SnMnSe4 (C2/m, no. 12)
functional: rVV10
conventional cell volume: 287.6 Å³
number of atoms in the cell: 12

Ba3(O2)7 (Amm2)
functional: r2SCAN+rVV10
unit cell volume: 505.6 Å³
number of formula units Z: 2

CoV2Hf (R-3m, no. 166)
functional: r2SCAN
unit cell volume (hexagonal axes, Z = 12): 705.6 Å³

SnIn2GeSe4 (P2/m, no. 10)
functional: PBEsol
cell volume V: 193.9 Å³
number of formula units Z: 1

Pd2CoSe2 (Ibam, no. 72)
functional: r2SCAN
cell volume: 320.2 Å³
number of atoms in the cell: 20

La2SrSe4 (I-42d, no. 122)
functional: HSE06
unit cell volume: 762.2 Å³
number of formula units Z: 4

GdSiB (P-6m2, no. 187)
functional: PBE
volume of the unit cell: 46.32 Å³
number of formula units Z: 1
volume per atom: 15.44 Å³

AuCu3-type Tl3Y (Pm-3m, no. 221)
functional: PBEsol+U
cell volume: 102.2 Å³
number of formula units Z: 1
volume per atom: 25.54 Å³